Formula & Symmetry & System & Functional & μ_h (best axis, full matrix elements) [cm²/Vs] & Basal-plane hole mobility (tetragonal, trigonal or hexagonal crystal) [cm²/Vs] & Hole mobility parallel to the c axis of a uniaxial crystal [cm²/Vs] & p-type weighted mobility μ_p(m_d*/m_0)^(3/2) [cm²/Vs] & Hole transport relaxation time τ_h [fs] & Absolute value of the Seebeck coefficient S at p = 10¹⁸ cm⁻³ (p-type, same model) [uV/K] \\
\hline
tetragonal MgHgTe2 & I-42d & carriers: holes & PBEsol, with HSE06's band energies & 57 & 57 & 57 & 47 & 22 & 470 \\